{"compound": "Ir₂RuLa₆Br₃", "space_group": "C2/m, No. 12", "method": "r2SCAN+rVV10", "plasma energy [eV]": 2.39, "root mean square (RMS) electron velocity on the Fermi surface [×10⁵ m/s]": 4.22, "resistivity–mean free path product (ρλ) [×10⁻¹⁶ Ω m²]": 39.5, "minimum plasma frequency [eV]": 0.78, "maximum plasma frequency [eV]": 2.97, "ρλ along the most favorable axis [×10⁻¹⁶ Ω m²]": 26.2}
{"compound": "LiSi", "space_group": "Fd-3m", "method": "r²SCAN", "density [g/cc]": 1.95, "decomposition energy (negative if stable) [meV/atom]": 343, "cohesive energy [eV/atom]": 2.99, "Fermi-level density of states [per eV per atom]": 0.35, "lab value": "LiSi (I41/a): density 1.852 g/cm³"}
{"compound": "C₂₆H₄₀P₂", "space_group": "P-1, No. 2", "method": "r2SCAN+rVV10", "principal component of the electric field gradient at the phosphorus site [×10²¹ V/m²]": -12.4, "phosphorus electric field gradient (EFG) asymmetry parameter": 0.14}
{"compound": "double perovskite RhZnLa₂O₆", "method": "r²SCAN", "net magnetic moment μ [μB per atom]": 0.10}